Computed values

IrSbP (P2₁/c) by r²SCAN → cell volume V 224.1 Å³, number of atoms in the cell 12
Pb₂Sn₂AsSb₃ (C2/m) by PET-OMAD-S (machine-learned potential) → cell volume V 449.2 Å³, number of formula units Z 2, volume per atom 28.08 Å³
SiH₃I (P2₁/c) by r2SCAN+rVV10 → cell volume V 379.4 Å³, number of formula units Z 4
In3PO7 (R3m) by r2SCAN+rVV10 → cell volume V (hexagonal axes, 33 atoms) 453.3 Å³, volume per atom 13.74 Å³
Y₄MnCuTi₂O₁₂ (P1̄) by PBE → cell volume V 233.6 Å³, number of atoms in the cell 20, volume per atom 11.68 Å³
Ga₂Sn₂S₅ (Pna2₁) by optB88-vdW → cell volume V (Z = 4) 868.7 Å³
spherocobaltite (cobalt carbonate) by PBE → cell volume V (hexagonal axes, Z = 6) 285.6 Å³, volume per atom 9.519 Å³
AgCuZnSnTe₄ (Aem2) by PET-OMAD-S (machine-learned potential) → cell volume V (32 atoms) 951.0 Å³
AlBP₂ (P6̄m2) by PBE+D3(BJ) (remark: doubtful: the cell's symmetry or starting geometry may have kept it from a lower structure) → cell volume V 246.9 Å³, number of formula units Z 4, volume per atom 15.43 Å³
RbPb₂O₄ (P2/m) by r²SCAN → cell volume V 139.6 Å³, number of formula units Z 1
LaIrZn (Pnma) by PET-OMAD-S (machine-learned potential) → cell volume V (12 atoms) 241.3 Å³, volume per atom 20.11 Å³
Sr₇Cu₈InO₁₆ (I4̄m2) by r2SCAN+U → cell volume V 832.0 Å³, number of atoms in the cell 64